DFT results

compound, space group, functional, result
marcasite-type OsP₂, -, optB86b-vdW, conventional cell volume (6 atoms) 89.10 Å³
Pb3Zn3Sb2WO14, P321, DFT-PBE, conventional cell volume 367.5 Å³; number of atoms in the cell 23
RbNbSe₃, Amm2, DFT-PBEsol, conventional cell volume 270.6 Å³; number of formula units Z 2
Ti₃Ta₂Nb₂N₇, R3m, rSCAN, conventional cell volume (hexagonal axes) 426.9 Å³; number of formula units Z 3; volume per atom 10.16 Å³
LaFeGe₃, I4mm, r2SCAN+rVV10, conventional cell volume 186.3 Å³; number of formula units Z 2; volume per atom 18.63 Å³
Ti₅Nb₂Mo₂, C2/m, DFT-r2SCAN, conventional cell volume 302.8 Å³; number of formula units Z 2; volume per atom 16.82 Å³
PdCuZn, I4mm, DFT-r2SCAN, conventional cell volume (6 atoms) 79.01 Å³
NaPtPb₂, Cmcm, DFT-r2SCAN, conventional cell volume (16 atoms) 398.7 Å³
Ca₃Ni₂O₆, R3̄c, MACE-MPA-0 (machine-learned potential), conventional cell volume (hexagonal axes) 758.5 Å³; number of formula units Z 6; volume per atom 11.49 Å³
NbAl, Pnma, PET-OMAD-S (machine-learned potential), conventional cell volume (Z = 4) 131.8 Å³
Mg₆NiRh₂, P4₂/mnm, DFT-r2SCAN, conventional cell volume (Z = 2) 296.3 Å³
MgZnGe₂O₆, R3, rigid-ion Morse (force field), conventional cell volume (hexagonal axes) 294.8 Å³; number of formula units Z 3
Ba₂Pt, R3̄m, SevenNet-l3i5 (machine-learned potential), "conventional cell volume (hexagonal axes, Z = 3) 449.5 Å³"
PdCuZn₃, Pnma, DFT-r2SCAN, conventional cell volume (Z = 4) 267.6 Å³; volume per atom 13.38 Å³
PbSi₇C₈, P3m1, GFN1-xTB (tight binding), conventional cell volume 191.2 Å³; number of atoms in the cell 16
NaMgAuF6, P312, DFT-r2SCAN, conventional cell volume (Z = 1) 119.9 Å³; volume per atom 13.32 Å³